Calculated properties

According to DFT-r2SCAN, the (001) surface of CdZnBr4 (I41cd) has a γ_surf of 0.1 J/m^2.

According to DFT-r2SCAN, tetragonal TiTaB₂(110) (I4₁md, tetragonal) has a γ_surf of 3.2 J/m^2.

At the DFT-r2SCAN level, orthorhombic Cd₄Se₃S(010) (Pmn2₁, orthorhombic) shows a γ_surf of 0.3 J/m^2.

At the r2SCAN+SOC level, cubic Rb₂NbCl₆(111) (Fm-3m, cubic) (t_film = 23.0 Å) (remark: doubtful: it includes the strain energy of another functional's geometry) shows a γ_surf of 0.1 J/m^2.

At the DFT-HSE06 level, the (110) surface of V5Sb4 (I4/m) (13.8 Å film) (remark: doubtful: it includes the strain energy of another functional's geometry) shows a γ_surf of 0.6 J/m^2.

At the DFT-r2SCAN level, orthorhombic Cu₁₁Sb₃(011) (Amm2, orthorhombic) shows a γ_surf of 0.7 J/m^2.

According to DFT-r2SCAN, rhombohedral BaZr(BO₃)₂(10-14) (R-3c, rhombohedral) (terminated by O over B, O, O and BaZr) has a γ_surf of 0.7 J/m^2.

At the DFT-r2SCAN level, monoclinic CuScAs₂O₇(20-1) (C2, monoclinic) (remark: may be polar) shows a γ_surf of 0.6 J/m^2.

According to r2SCAN+D3(BJ), monoclinic Y₆AsN₂S₂(110) (C2/m, monoclinic) (t_film = 15.9 Å) has a γ_surf of 1.3 J/m^2.

At the DFT-r2SCAN level, the (110) surface of LaRhC2 (P41) shows a γ_surf of 1.2 J/m^2.

According to DFT-r2SCAN, triclinic Hg₄Ti₆Ta₄O₂₅(100) (P-1, triclinic) has a γ_surf of 0.5 J/m^2.

According to DFT-PBEsol, tetragonal Ti₄MnAl₃(100) (P4/mmm, tetragonal) has a γ_surf of 2.0 J/m^2.

At the HISS level, tetragonal Zr₄TiC₅(110) (I4/mmm, tetragonal) (t_film = 6.9 Å) (remark: doubtful: it includes the strain energy of another functional's geometry) shows a γ_surf of 1.7 J/m^2.

According to DFT-r2SCAN, orthorhombic AcNi₂As₂(100) (Pnma, orthorhombic) (NSP calculation) has a γ_surf of 1.1 J/m^2.

At the r2SCAN+U level, tetragonal Mg₆ZnMnO₈(112) (P4/mmm, tetragonal) shows a γ_surf of 2.5 J/m^2.

At the DFT-r2SCAN level, monoclinic MgTl₂Cl₄(001) (C2/m, monoclinic) (t_film = 15.1 Å) shows a γ_surf of 0.1 J/m^2.